Li2Ni3RuO8 (C2/m), (20-1) face by learned potential, on a structure that it relaxed and DFT didn't => MLIP adsorption energy E_ads of H at the MLIP-relaxed geometry -1.89 eV, MLIP adsorption energy E_ads of O at the MLIP-relaxed geometry 2.77 eV, OH adsorption energy from relaxation with a machine-learned potential 0.40 eV, OOH adsorption energy from relaxation with a machine-learned potential 3.74 eV